DFT results

- Cd8RbK3Cs4Sb4As4 (P1): MACE-MPA-0 (machine-learned potential) E_mix (ref. CsRbCd2SbAs and CsKCd2SbAs, both P1) -0.405 meV per atom